DFT results

We ran DFT-PBEsol on ZrNbRu2Co2 (space group Imm2) and found that its density of states within about 0.2 eV of the Fermi energy is 1.151 states/eV per atom.